We ran r²SCAN on LiLuSn (P63mc) and found that its hull distance is 0.0 meV/atom, its atomisation energy per atom is 3.73 eV per atom, its N(EF) is 0.17 per eV per atom, its band value of the electronic specific heat coefficient is 1.20 mJ/(mol K²), its volumetric mass density is 7.63 g/cm3 and its energy of formation including the spin-orbit interaction is -0.671 eV per atom.
We ran r²SCAN+rVV10 on amorphous Zr37La36Hf27 oxynitride with 10% N (remark: a learned potential made the glass) and found that its vibrational contribution to the entropy at room temperature is 2.65 k_B per atom and its energy of zero-point motion is 61.3 meV/atom.
When CoMn7P12O48 (P1) is calculated with r²SCAN+U, the hull distance is 102 meV/atom, the N(EF) is 0.26 per eV per atom, the band value of the electronic specific heat coefficient is 42.2 mJ/(mol K²) and the volumetric mass density is 3.36 g/cm3.
When SnMn3O8 (P6_3mc) is calculated with r²SCAN+U, the heat capacity at constant volume (50 K) is 16 J/(mol K), the heat capacity at constant volume (100 K) is 56 J/(mol K), the heat capacity at constant volume (200 K) is 149 J/(mol K), the heat capacity at constant volume (298 K) is 209 J/(mol K), the heat capacity at constant volume (600 K) is 271 J/(mol K) and the heat capacity at constant volume (1000 K) is 288 J/(mol K).
When BaAgSeF (P4/nmm) is calculated with PBEsol, the lowest Γ-point phonon frequency excluding acoustic modes (imaginary reported as negative) is 54.87 1/cm, the linear CTE α_avg (300 K) is 20.69 ppm/°C, the overall Grueneisen parameter (T = 300 K) is 1.850, the CP(T = 300 K) is 99.16 J/(mol K) and the entropy at 298.15 K is 163.64 J/(mol K).
We ran r²SCAN on PbCd2Th (P4/mmm) and found that its hull distance is 15 meV/atom, its atomisation energy per atom is 2.99 eV per atom, its N(EF) is 0.47 per eV per atom, its band value of the electronic specific heat coefficient is 4.48 mJ/(mol K²), its volumetric mass density is 10.34 g/cm3 and its energy of formation including the spin-orbit interaction is -0.281 eV per atom.
We ran r²SCAN on NiWHf2 (P4/mmm) and found that its hull distance is 170 meV/atom, its atomisation energy per atom is 6.48 eV per atom, its N(EF) is 0.78 per eV per atom, its band value of the electronic specific heat coefficient is 7.36 mJ/(mol K²), its volumetric mass density is 14.53 g/cm3 and its energy of formation including the spin-orbit interaction is -0.139 eV per atom.
We ran r²SCAN on SrGa4 (I4/mmm) and found that its hull distance is 0.0 meV/atom, its atomisation energy per atom is 3.11 eV per atom, its N(EF) is 0.18 per eV per atom, its band value of the electronic specific heat coefficient is 2.10 mJ/(mol K²) and its volumetric mass density is 5.82 g/cm3.
We ran r²SCAN+rVV10 on Bi2PtLa (P4/nmm) and found that its hull distance is 78 meV/atom, its atomisation energy per atom is 4.65 eV per atom, its N(EF) is 0.71 per eV per atom, its band value of the electronic specific heat coefficient is 6.68 mJ/(mol K²), its volumetric mass density is 11.5 g/cm3 and its energy of formation including the spin-orbit interaction is -0.745 eV per atom.
We ran r²SCAN on Ni4BP (P4/mmm) and found that its hull distance is 58 meV/atom, its atomisation energy per atom is 5.07 eV per atom, its N(EF) is 0.49 per eV per atom, its band value of the electronic specific heat coefficient is 6.90 mJ/(mol K²) and its volumetric mass density is 7.29 g/cm3.
We ran r²SCAN on AlAuNb (P-6m2) and found that its hull distance is 113 meV/atom, its atomisation energy per atom is 4.77 eV per atom, its N(EF) is 0.64 per eV per atom, its band value of the electronic specific heat coefficient is 4.53 mJ/(mol K²), its volumetric mass density is 10.4 g/cm3 and its energy of formation including the spin-orbit interaction is -0.320 eV per atom.
When ZrAg2Sr2S5 (C2/m) is calculated with r²SCAN, harmonic, the ω_upper/ω_lower of the lowest phonon gap (r2SCAN, 1 if none) is 1, the E_ZPE (r2SCAN) is 29.6 meV/atom and the lattice vibrational entropy (r2SCAN, T = 298 K) is 372 J/(mol K).
We ran PET-OMAD-S (machine-learned potential) on Sn3AlPd2 (Pn-3m) and found that its linear CTE α_avg (300 K) is 14.53 ppm/°C, its overall Grueneisen parameter (T = 300 K) is 2.042, its CP(T = 300 K) is 148.02 J/(mol K) and its entropy at 298.15 K is 234.90 J/(mol K).
We ran PBEsol+DMFT on the (101) surface plane of Fe2NdSi2 (I4/mmm) (film thickness 7.3 Å) and found that its electronic specific heat coefficient Cel/T is 47.650 mJ/(mol K²).
We ran PBEsol+DMFT on Ru2Si (Fm-3m) and found that its electronic specific heat coefficient Cel/T is 9.573 mJ/(mol K²).
We ran a learned potential, harmonic, at constant volume, without any electrons' part, on a structure that the potential relaxed and DFT didn't on Sn2Ti5Cu7Na14O28 (C2/m) and found that its harmonic heat capacity at 298 K by a learned potential is 1114 J/(mol K).